{"formula": "tetragonal MgZn2Ga", "sg": "P4/mmm", "xc": "DFT-r2SCAN", "remark": "metallic, and in good metals electrons carry most of the heat", "ratio of bulk to shear moduli (K/G)": 2.62, "longitudinal acoustic velocity [km s⁻¹]": 4.23, "shear-wave speed c_s [km s⁻¹]": 2.13, "mean sound speed [km s⁻¹]": 2.39, "Debye temperature [K]": 281, "minimum lattice contribution to the thermal conductivity [W/mK]": 0.74}
{"formula": "rhombohedral NiTeSe2", "sg": "R-3m", "xc": "DFT-r2SCAN", "remark": "metallic, and in good metals electrons carry most of the heat", "ratio of bulk to shear moduli (K/G)": 6.74, "longitudinal acoustic velocity [km s⁻¹]": 3.64, "shear-wave speed c_s [km s⁻¹]": 1.28, "mean sound speed [km s⁻¹]": 1.45, "Debye temperature [K]": 153, "minimum lattice contribution to the thermal conductivity [W/mK]": 0.43}
{"formula": "BaLa2BeO5", "sg": "P21/c", "xc": "DFT-r2SCAN", "ratio of bulk to shear moduli (K/G)": 2.07, "longitudinal acoustic velocity [km s⁻¹]": 5.50, "shear-wave speed c_s [km s⁻¹]": 2.98, "mean sound speed [km s⁻¹]": 3.33, "Debye temperature [K]": 410, "minimum lattice contribution to the thermal conductivity [W/mK]": 1.1}
{"formula": "trigonal Sc2NiPt3Ga2", "sg": "P3m1", "xc": "DFT-r2SCAN", "remark": "metallic, and in good metals electrons carry most of the heat", "ratio of bulk to shear moduli (K/G)": 3.43, "longitudinal acoustic velocity [km s⁻¹]": 4.41, "shear-wave speed c_s [km s⁻¹]": 2.02, "mean sound speed [km s⁻¹]": 2.28, "Debye temperature [K]": 267, "minimum lattice contribution to the thermal conductivity [W/mK]": 0.73}
{"formula": "rhombohedral Mn2PtAuSb2", "sg": "R3m", "xc": "DFT-r2SCAN", "remark": "metallic, and in good metals electrons carry most of the heat", "ratio of bulk to shear moduli (K/G)": 3.29, "longitudinal acoustic velocity [km s⁻¹]": 3.82, "shear-wave speed c_s [km s⁻¹]": 1.78, "mean sound speed [km s⁻¹]": 2.00, "Debye temperature [K]": 216, "minimum lattice contribution to the thermal conductivity [W/mK]": 0.54}
{"formula": "tetragonal YSc2AgO", "sg": "P4/mmm", "xc": "DFT-r2SCAN", "remark": "metallic, and in good metals electrons carry most of the heat", "ratio of bulk to shear moduli (K/G)": 1.84, "longitudinal acoustic velocity [km s⁻¹]": 5.61, "shear-wave speed c_s [km s⁻¹]": 3.15, "mean sound speed [km s⁻¹]": 3.50, "Debye temperature [K]": 395, "minimum lattice contribution to the thermal conductivity [W/mK]": 0.95}
{"formula": "LaYbSe3", "sg": "Cmcm", "xc": "r2SCAN+rVV10", "ratio of bulk to shear moduli (K/G)": 2.36, "longitudinal acoustic velocity [km s⁻¹]": 3.83, "shear-wave speed c_s [km s⁻¹]": 1.99, "mean sound speed [km s⁻¹]": 2.23, "Debye temperature [K]": 222, "minimum lattice contribution to the thermal conductivity [W/mK]": 0.49}
{"formula": "orthorhombic La2YGa4", "sg": "Immm", "xc": "DFT-r2SCAN", "remark": "metallic, and in good metals electrons carry most of the heat", "ratio of bulk to shear moduli (K/G)": 1.58, "longitudinal acoustic velocity [km s⁻¹]": 4.14, "shear-wave speed c_s [km s⁻¹]": 2.42, "mean sound speed [km s⁻¹]": 2.69, "Debye temperature [K]": 273, "minimum lattice contribution to the thermal conductivity [W/mK]": 0.58}
{"formula": "YSi3N5", "sg": "P212121", "xc": "DFT-r2SCAN", "ratio of bulk to shear moduli (K/G)": 1.64, "longitudinal acoustic velocity [km s⁻¹]": 8.81, "shear-wave speed c_s [km s⁻¹]": 5.11, "mean sound speed [km s⁻¹]": 5.67, "Debye temperature [K]": 752, "minimum lattice contribution to the thermal conductivity [W/mK]": 2.1}
{"formula": "tetragonal Pt4Cu3Si", "sg": "I4/mmm", "xc": "DFT-r2SCAN", "remark": "metallic, and in good metals electrons carry most of the heat", "ratio of bulk to shear moduli (K/G)": 3.26, "longitudinal acoustic velocity [km s⁻¹]": 4.49, "shear-wave speed c_s [km s⁻¹]": 2.09, "mean sound speed [km s⁻¹]": 2.36, "Debye temperature [K]": 295, "minimum lattice contribution to the thermal conductivity [W/mK]": 0.85}
{"formula": "tetragonal LaCuPO", "sg": "P4/nmm", "xc": "DFT-r2SCAN", "remark": "metallic, and in good metals electrons carry most of the heat", "ratio of bulk to shear moduli (K/G)": 1.87, "longitudinal acoustic velocity [km s⁻¹]": 5.09, "shear-wave speed c_s [km s⁻¹]": 2.84, "mean sound speed [km s⁻¹]": 3.17, "Debye temperature [K]": 366, "minimum lattice contribution to the thermal conductivity [W/mK]": 0.90}
{"formula": "trigonal BaCaMg2Ga2", "sg": "P-3m1", "xc": "DFT-r2SCAN", "remark": "metallic, and in good metals electrons carry most of the heat", "ratio of bulk to shear moduli (K/G)": 1.42, "longitudinal acoustic velocity [km s⁻¹]": 4.31, "shear-wave speed c_s [km s⁻¹]": 2.60, "mean sound speed [km s⁻¹]": 2.87, "Debye temperature [K]": 281, "minimum lattice contribution to the thermal conductivity [W/mK]": 0.57}
{"formula": "Y2VPt3Ge4", "sg": "P-4m2", "xc": "DFT-r2SCAN", "remark": "metallic, and in good metals electrons carry most of the heat", "ratio of bulk to shear moduli (K/G)": 3.17, "longitudinal acoustic velocity [km s⁻¹]": 4.41, "shear-wave speed c_s [km s⁻¹]": 2.08, "mean sound speed [km s⁻¹]": 2.34, "Debye temperature [K]": 264, "minimum lattice contribution to the thermal conductivity [W/mK]": 0.68}
{"formula": "Ti5Pd6Al", "sg": "Immm", "xc": "DFT-r2SCAN", "remark": "metallic, and in good metals electrons carry most of the heat", "ratio of bulk to shear moduli (K/G)": 3.73, "longitudinal acoustic velocity [km s⁻¹]": 5.22, "shear-wave speed c_s [km s⁻¹]": 2.32, "mean sound speed [km s⁻¹]": 2.62, "Debye temperature [K]": 314, "minimum lattice contribution to the thermal conductivity [W/mK]": 0.89}
{"formula": "orthorhombic Ti3C2", "sg": "Fddd", "xc": "DFT-r2SCAN", "remark": "metallic, and in good metals electrons carry most of the heat", "ratio of bulk to shear moduli (K/G)": 1.37, "longitudinal acoustic velocity [km s⁻¹]": 8.86, "shear-wave speed c_s [km s⁻¹]": 5.39, "mean sound speed [km s⁻¹]": 5.95, "Debye temperature [K]": 771, "minimum lattice contribution to the thermal conductivity [W/mK]": 2.1}
{"formula": "hexagonal KZnP", "sg": "P63/mmc", "xc": "DFT-r2SCAN", "ratio of bulk to shear moduli (K/G)": 1.37, "longitudinal acoustic velocity [km s⁻¹]": 5.15, "shear-wave speed c_s [km s⁻¹]": 3.13, "mean sound speed [km s⁻¹]": 3.46, "Debye temperature [K]": 356, "minimum lattice contribution to the thermal conductivity [W/mK]": 0.76}
{"formula": "Na2UO2(BO3)", "sg": "Cmcm", "xc": "r2SCAN+U", "ratio of bulk to shear moduli (K/G)": 1.68, "longitudinal acoustic velocity [km s⁻¹]": 5.03, "shear-wave speed c_s [km s⁻¹]": 2.90, "mean sound speed [km s⁻¹]": 3.22, "Debye temperature [K]": 410, "minimum lattice contribution to the thermal conductivity [W/mK]": 1.1}
{"formula": "tetragonal Ag3Ga2AlSe6", "sg": "I-4", "xc": "DFT-r2SCAN", "ratio of bulk to shear moduli (K/G)": 3.36, "longitudinal acoustic velocity [km s⁻¹]": 3.87, "shear-wave speed c_s [km s⁻¹]": 1.79, "mean sound speed [km s⁻¹]": 2.01, "Debye temperature [K]": 206, "minimum lattice contribution to the thermal conductivity [W/mK]": 0.49}
{"formula": "tetragonal K4TlCl5", "sg": "I4/m", "xc": "r2SCAN+rVV10", "ratio of bulk to shear moduli (K/G)": 2.18, "longitudinal acoustic velocity [km s⁻¹]": 3.47, "shear-wave speed c_s [km s⁻¹]": 1.85, "mean sound speed [km s⁻¹]": 2.07, "Debye temperature [K]": 197, "minimum lattice contribution to the thermal conductivity [W/mK]": 0.41}
{"formula": "Sr2PdP2", "sg": "C2/m", "xc": "DFT-r2SCAN", "remark": "metallic, and in good metals electrons carry most of the heat", "ratio of bulk to shear moduli (K/G)": 1.81, "longitudinal acoustic velocity [km s⁻¹]": 4.82, "shear-wave speed c_s [km s⁻¹]": 2.72, "mean sound speed [km s⁻¹]": 3.03, "Debye temperature [K]": 313, "minimum lattice contribution to the thermal conductivity [W/mK]": 0.69}
{"formula": "trigonal ZnIrAsO6", "sg": "P-31c", "xc": "DFT-r2SCAN", "ratio of bulk to shear moduli (K/G)": 2.38, "longitudinal acoustic velocity [km s⁻¹]": 5.76, "shear-wave speed c_s [km s⁻¹]": 2.99, "mean sound speed [km s⁻¹]": 3.35, "Debye temperature [K]": 455, "minimum lattice contribution to the thermal conductivity [W/mK]": 1.4}
{"formula": "monoclinic Sr3HfV2O9", "sg": "C2", "xc": "r2SCAN+U", "ratio of bulk to shear moduli (K/G)": 1.64, "longitudinal acoustic velocity [km s⁻¹]": 6.99, "shear-wave speed c_s [km s⁻¹]": 4.06, "mean sound speed [km s⁻¹]": 4.50, "Debye temperature [K]": 581, "minimum lattice contribution to the thermal conductivity [W/mK]": 1.6}
{"formula": "orthorhombic AgScZrS4", "sg": "Imma", "xc": "DFT-r2SCAN", "ratio of bulk to shear moduli (K/G)": 2.94, "longitudinal acoustic velocity [km s⁻¹]": 5.23, "shear-wave speed c_s [km s⁻¹]": 2.53, "mean sound speed [km s⁻¹]": 2.84, "Debye temperature [K]": 301, "minimum lattice contribution to the thermal conductivity [W/mK]": 0.73}
{"formula": "monoclinic Na2Cu2B12O21", "sg": "C2/c", "xc": "DFT-r2SCAN", "ratio of bulk to shear moduli (K/G)": 1.28, "longitudinal acoustic velocity [km s⁻¹]": 5.02, "shear-wave speed c_s [km s⁻¹]": 3.11, "mean sound speed [km s⁻¹]": 3.43, "Debye temperature [K]": 465, "minimum lattice contribution to the thermal conductivity [W/mK]": 1.3}
{"formula": "trigonal In2Al4O9", "sg": "P-3c1", "xc": "DFT-r2SCAN", "ratio of bulk to shear moduli (K/G)": 2.04, "longitudinal acoustic velocity [km s⁻¹]": 8.25, "shear-wave speed c_s [km s⁻¹]": 4.49, "mean sound speed [km s⁻¹]": 5.01, "Debye temperature [K]": 696, "minimum lattice contribution to the thermal conductivity [W/mK]": 2.1}
{"formula": "orthorhombic LuSeI", "sg": "Pmmn", "xc": "r2SCAN+rVV10", "ratio of bulk to shear moduli (K/G)": 1.28, "longitudinal acoustic velocity [km s⁻¹]": 2.68, "shear-wave speed c_s [km s⁻¹]": 1.66, "mean sound speed [km s⁻¹]": 1.83, "Debye temperature [K]": 169, "minimum lattice contribution to the thermal conductivity [W/mK]": 0.32}
{"formula": "cubic HgZrF6", "sg": "Fm-3m", "xc": "DFT-r2SCAN", "ratio of bulk to shear moduli (K/G)": 5.01, "longitudinal acoustic velocity [km s⁻¹]": 4.61, "shear-wave speed c_s [km s⁻¹]": 1.83, "mean sound speed [km s⁻¹]": 2.08, "Debye temperature [K]": 228, "minimum lattice contribution to the thermal conductivity [W/mK]": 0.63}
{"formula": "Ag2Sc2GeO6", "sg": "C2/m", "xc": "DFT-r2SCAN", "ratio of bulk to shear moduli (K/G)": 3.06, "longitudinal acoustic velocity [km s⁻¹]": 5.34, "shear-wave speed c_s [km s⁻¹]": 2.55, "mean sound speed [km s⁻¹]": 2.87, "Debye temperature [K]": 354, "minimum lattice contribution to the thermal conductivity [W/mK]": 1.0}
{"formula": "tetragonal FePt9Sn2", "sg": "P4/mmm", "xc": "DFT-r2SCAN", "remark": "metallic, and in good metals electrons carry most of the heat", "ratio of bulk to shear moduli (K/G)": 3.18, "longitudinal acoustic velocity [km s⁻¹]": 4.26, "shear-wave speed c_s [km s⁻¹]": 2.00, "mean sound speed [km s⁻¹]": 2.25, "Debye temperature [K]": 268, "minimum lattice contribution to the thermal conductivity [W/mK]": 0.73}
{"formula": "hexagonal Y5Sn3", "sg": "P63/mcm", "xc": "DFT-r2SCAN", "remark": "metallic, and in good metals electrons carry most of the heat", "ratio of bulk to shear moduli (K/G)": 1.36, "longitudinal acoustic velocity [km s⁻¹]": 4.73, "shear-wave speed c_s [km s⁻¹]": 2.88, "mean sound speed [km s⁻¹]": 3.18, "Debye temperature [K]": 310, "minimum lattice contribution to the thermal conductivity [W/mK]": 0.62}
{"formula": "orthorhombic Ru5GaAl6", "sg": "Immm", "xc": "DFT-r2SCAN", "remark": "metallic, and in good metals electrons carry most of the heat", "ratio of bulk to shear moduli (K/G)": 1.83, "longitudinal acoustic velocity [km s⁻¹]": 6.70, "shear-wave speed c_s [km s⁻¹]": 3.77, "mean sound speed [km s⁻¹]": 4.19, "Debye temperature [K]": 524, "minimum lattice contribution to the thermal conductivity [W/mK]": 1.4}
{"formula": "monoclinic Pd4AuSb", "sg": "C2/m", "xc": "DFT-r2SCAN", "remark": "metallic, and in good metals electrons carry most of the heat", "ratio of bulk to shear moduli (K/G)": 5.10, "longitudinal acoustic velocity [km s⁻¹]": 4.02, "shear-wave speed c_s [km s⁻¹]": 1.59, "mean sound speed [km s⁻¹]": 1.80, "Debye temperature [K]": 211, "minimum lattice contribution to the thermal conductivity [W/mK]": 0.63}